1. Ba2Cu2HfSe5 (C2/m): r²SCAN+rVV10 occupied Se 4p band center relative to the valence band maximum -3.28 eV
2. PbCoBr4 (Cmcm, #63): r²SCAN+U+rVV10 occupied Br 4p band center relative to the valence band maximum -1.92 eV